First-principles data

crystal	space group	functional	result
ReMoTe4	P-6m2	LDA	unit cell volume 142.2 Å³; number of formula units Z 1
NaI	Fm-3m	SCAN	volume of the unit cell 266.7 Å³; number of atoms in the cell 8
InGaPSb	R3m	PBEsol	unit-cell volume (hexagonal axes) 648.5 Å³; number of formula units Z 6
SrLi6Zn4	P-6m2	HSE06	volume of the conventional unit cell 220.6 Å³; number of atoms in the cell 11